triclinic V₂Ag₆O₇ [P1] by HSE => theoretical bandgap energy 1.22 eV